Simulation summary

HSE06+SOC run on Zn3BeS4 (space group R3m), electrons finished: maximum power factor divided by relaxation time at room temperature with a Seebeck coefficient magnitude of at least 100 μV/K = 2.0 ×10¹⁰ W/(m K² s), maximum power factor divided by relaxation time at 600 K with a Seebeck coefficient magnitude of at least 100 μV/K = 23 ×10¹⁰ W/(m K² s)
HSE06+SOC run on SrBiCuSe3 (space group P21/m), electrons finished: maximum power factor per unit relaxation time (PF/τ) at room temperature = 6.9 ×10¹⁰ W/(m K² s), maximum power factor per unit relaxation time (PF/τ) at 600 K = 12 ×10¹⁰ W/(m K² s), maximum power factor per unit relaxation time (PF/τ) at 900 K = 16 ×10¹⁰ W/(m K² s)
HSE06+SOC run on La2Si4CN6 (space group Pnma, no. 62), holes finished: maximum power factor per unit relaxation time (PF/τ) at room temperature = 4.5 ×10¹⁰ W/(m K² s), maximum power factor per unit relaxation time (PF/τ) at 600 K = 8.5 ×10¹⁰ W/(m K² s), maximum power factor per unit relaxation time (PF/τ) at 900 K = 11 ×10¹⁰ W/(m K² s)
r2SCAN+SOC run on YScAs2O8 (space group I-4m2, no. 119), electrons finished: maximum power factor per unit relaxation time (PF/τ) at room temperature = 7.7 ×10¹⁰ W/(m K² s), maximum power factor per unit relaxation time (PF/τ) at 600 K = 23 ×10¹⁰ W/(m K² s), maximum power factor per unit relaxation time (PF/τ) at 900 K = 36 ×10¹⁰ W/(m K² s)